Calculated properties

Ba3ScTi2O9 in P-3m1, No. 164, neutral vacancy on the Ti sublattice (VTi), 30-atom cell, μ_i = μ_i(pure element)
functional: MACE-MPA-0 (machine-learned potential)
formation energy E_f: 14.5 eV

Ba4ZnAl in P4/mmm, No. 123, neutral interstitial Ba (Ba(i)), 24-atom cell, μ_i = μ_i(pure element)
functional: DFT (PBEsol)
remark: doubtful: a label or description may not fit the structure that was computed
formation energy E_f: 1.3 eV

Ca6Pd5Ag in Cmmm, No. 65, neutral Ca-on-Pd antisite (CaPd) (site 3 of 3), 36-atom cell, μ_i = μ_i(pure element)
functional: DFT (PBEsol)
formation energy E_f: 1.7 eV

Ni2GaO4 in Fd-3m, No. 227, neutral vacancy on the Ga sublattice (VGa), Ga-rich
functional: r²SCAN+U
formation energy E_f: 6.7 eV

InB4Sb5 in Cm, No. 8, neutral In-on-Sb antisite (InSb) (next to 3 B), 30-atom cell, μ_i = μ_i(pure element)
functional: DFT (PBEsol)
formation energy E_f: 0.6 eV

Zr2S in Pnnm, No. 58, neutral vacancy on the S sublattice (VS), 4g (0.18, 0.85, 0), sulfur-rich growth
functional: r2SCAN meta-GGA
formation energy E_f: 4.8 eV

Sr2CaCu2 in P4/mbm, neutral Ca vacancy, 30-atom cell, from the pure elements
functional: r2SCAN meta-GGA
formation energy E_f: 0.7 eV

CsC2O2 in C2/m, No. 12, neutral interstitial Cs (Cs(i)), 40-atom cell, μ_i = μ_i(pure element)
functional: DFT-LDA
remark: doubtful: it includes the strain energy of another functional's geometry
formation energy E_f: 0.4 eV